[r2SCAN] LaCu3Si [I4mm] (remark: metallic, and in good metals electrons carry most of the heat): B/G = 5.81, compressional wave velocity = 4.28 km s⁻¹, shear sound velocity = 1.60 km s⁻¹, Debye sound velocity vD = 1.82 km s⁻¹, Debye temperature = 210 K, minimal lattice thermal conductivity (k_min) = 0.63 W/m-K